In experiments on Mn2B (I4/mcm), the formation enthalpy is -91.6 kJ/mol (tetragonal, 298 K). vdW-DF3-opt2 predicts that tetragonal Mn2B (I4/mcm) has a formation enthalpy of -0.44 eV per atom.